Formula & Space group & Functional & Cell volume V [Å³] & Number of formula units Z \\
\hline
Sn2SiGe7C10 & C2, monoclinic & PET-OMat-S+D3(BJ) (machine-learned potential) & 500.7 & 2 \\